## film of Cu(100) [Fm-3m] on ZnGeAs2(100) [I-42d]
r2SCAN+rVV10 results
shortest distance across: 2.37 Å
interface dipole: 0.471 eV